- Gd2GaHf3N3 (C2/m): r²SCAN volume of the unit cell 573.8 Å³, number of formula units Z 4
- WCo5 (#47): MACE-MPA-0 (machine-learned potential) volume of the unit cell (Z = 1) 69.77 Å³
- In4GaAs5 (#44): r²SCAN volume of the conventional unit cell 545.5 Å³, number of formula units Z 2, volume per atom 27.27 Å³
- Ca2IrAgN (P4/mmm): PBEsol volume of the conventional unit cell (5 atoms) 93.63 Å³
- Mg2P2Se6 (#148): r2SCAN+rVV10 unit cell volume (hexagonal axes, Z = 3) 716.4 Å³, volume per atom 23.88 Å³
- λ-Fe2W: EAM (force field) unit cell volume 153.6 Å³, number of formula units Z 4
- PrMnAl2Sn2 (Cmcm): PBE unit cell volume 528.5 Å³, number of atoms in the cell 24, volume per atom 22.02 Å³
- ZrNb3WC5 (#160): PBE conventional cell volume (hexagonal axes, Z = 3) 340.4 Å³, volume per atom 11.35 Å³
- SrRhO6Br (#149): PBEsol conventional cell volume 121.9 Å³, number of formula units Z 1
- Zr2HfC2N (#164): PET-OMAD-S (machine-learned potential) unit-cell volume (6 atoms) 73.52 Å³
- Ta2TiWC3 (R3m): PBEsol unit cell volume (hexagonal axes) 242.1 Å³, number of atoms in the cell 21
- Ti2Si3C5 (P3m1): r²SCAN unit-cell volume (10 atoms) 114.4 Å³, volume per atom 11.44 Å³
- HgZn4Se2Te3 (#160): Stillinger-Weber (force field) cell volume V (hexagonal axes) 806.6 Å³, number of atoms in the cell 30, volume per atom 26.89 Å³
- LiPN2 (#122): r²SCAN volume of the conventional unit cell (16 atoms) 148.6 Å³, volume per atom 9.290 Å³
- Sn2Ge4SiC (#42): PBEsol unit cell volume (Z = 4) 696.3 Å³
- geikielite (MgTiO3) (R-3): SevenNet-l3i5 (machine-learned potential) unit-cell volume (hexagonal axes, 30 atoms) 316.4 Å³, volume per atom 10.55 Å³
- MgZnSi2O6 (#8): PBE unit cell volume 210.8 Å³, number of formula units Z 2
- YScAl2N4 (#160): SevenNet-0 (machine-learned potential) cell volume V (hexagonal axes, Z = 3) 261.0 Å³
- FeI4 (#121): HSE06+D3(BJ) (remark: doubtful: it relaxed to a cell whose proportions differ from the given one's by over 8%) unit cell volume 359.1 Å³, number of atoms in the cell 10, volume per atom 35.91 Å³
- tetragonal scheelite BiVO4: HSE06 unit-cell volume (Z = 4) 303.7 Å³, volume per atom 12.65 Å³
- FeCoAl (#194): MACE-MPA-0 (machine-learned potential) unit cell volume (6 atoms) 72.41 Å³
- MnS2 (Fd-3m): PBEsol cell volume V (48 atoms) 815.3 Å³, volume per atom 16.98 Å³
- Ba2Hf2N3H3 (P-4m2): PBE unit cell volume 152.1 Å³, number of formula units Z 1
- TiSe (#123): PBEsol volume of the conventional unit cell 31.50 Å³, number of formula units Z 1